* 88.3ZnO-6.7Ga$_2$O$_3$-5In$_2$O$_3$ glass (mol%): r²SCAN+rVV10 (remark: a learned potential made the glass) mass density (ρ) 5.659 g cm⁻³, Young's modulus of elasticity 93.131 GPa, average cation CN 4.255, average bond length d$_{avg}$ 1.988 Å, formation energy E$_f$ -1.628 eV atom⁻¹
* Si$_{0.56}$Al$_{0.37}$Zr$_{0.07}$O$_{1.656}$N$_{0.106}$ glass: r²SCAN+rVV10 (remark: a learned potential made the glass) Born effective charge averaged over Al atoms 2.80 e, Born effective charge averaged over N atoms -2.08 e, Born effective charge averaged over O atoms -1.76 e, Born effective charge averaged over Si atoms 3.21 e, Born effective charge averaged over Zr atoms 4.40 e
* BaCuAuSn$_2$ in I$\bar{4}$m2, No. 119: DFT-r2SCAN magnitude of C$_Q$(Cu) 5.42 MHz, max. NQR freq. (Cu) 2.71 MHz, zz component of the Sn electric-field-gradient tensor in its principal axis system 11.3 ×10²¹ V/m², asymmetry parameter of the electric field gradient at Sn 0.42
* CaVMoO6 in Cc: r²SCAN+U width of the fully spin-polarized energy window below the VBM 1.93 eV, spin splitting between the conduction band edges 0.22 eV
* R-3m KPrS2(0001) on R-3c Al2O3(0001): r²SCAN+rVV10 interface separation energy 0.718 J/m2, shortest nearest-neighbor distance across the interface 2.48 Å, interface dipole potential step ΔV -2.28 eV
* ordered Hf$_{0.5}$Zr$_{0.5}$O$_2$ in Pc, No. 7, yttrium–aluminum defect pair ($\mathrm{Y_{Hf}}$–$\mathrm{Al_{Hf}}$), an ordered alloy: DFT-HSE06 (remark: the host may rearrange around Al_Hf–Y_Hf(0); the host may rearrange around Al_Hf(+1); the host may rearrange around Y_Hf(+1)) complex binding energy (positive if bound) for Fermi level at the host's own trapped hole's level 1.05 eV
* Y2ZrNiCu2Al3 in Amm2: DFT-r2SCAN average volume per atom 17.9 A^3/atom
* Ag2HgSiO4 in Fmm2, (100) surface, ending in half a plane of Ag over O: DFT-r2SCAN Ag surface-atom displacement along the outward normal, referenced to the slab center -0.75 Å
* AuIn5Se8 in F-43m: r²SCAN+rVV10 vibrational free energy F$_{vib}$ at T = 50 K 22 meV per atom, vibrational free energy F$_{vib}$ at T = 100 K 15 meV per atom, vibrational free energy F$_{vib}$ at T = 200 K -12 meV per atom, vibrational free energy F$_{vib}$ at T = 298 K -50 meV per atom, vibrational free energy F$_{vib}$ at T = 600 K -212 meV per atom, vibrational free energy F$_{vib}$ at T = 1000 K -486 meV per atom
* triclinic C7H9CoNO7 in P-1: DFT-HSE06 calculated E$_g$ 3.95 eV
* Bi$_2$Se$_3$ in P$\bar{3}$m1, No. 164: r²SCAN+rVV10 distance to the convex hull 0.0 meV per atom, cohesive energy of the solid 3.07 eV atom⁻¹, calculated density 7.36 g cm⁻³, formation energy with SOC -0.330 eV atom⁻¹ [observed: Bi2Se3 (R-3m): cohesive energy 2.62 eV per atom (heats of formation), density 7.51 g/cm³ (298 K), formation enthalpy -33.9 kcal/mol (298 K, free-energy function of solid estimated, Knudsen effusion)]
* TiRh3In2 in P4/mmm, Hf substituting for Ti, 1 in 4: SevenNet-0 (machine-learned potential) substitution energy E$_{sub}$ -0.23 eV
* Ho$_2$Fe$_2$O$_7$ in Fd$\bar{3}$m, No. 227: r²SCAN+U average volume per atom 11.3 A^3/atom
* cubic aluminum phosphide (110)/cubic strontium sulfide (100): r²SCAN+rVV10 with HSE06 band edges valence band offset (AlP relative to SrS) 0.343 eV, conduction band offset (AlP relative to SrS) -0.808 eV
* body-centered cubic molybdenum (110) deposited on cubic cobalt monosilicide (110): r²SCAN+rVV10 interface separation energy 4.43 J/m2, shortest nearest-neighbor distance across the interface 2.46 Å, contact potential difference V$_{CPD}$ -0.284 eV
* AgNiInF6 in P-31c: DFT-HSE06 calculated min. direct gap 3.75 eV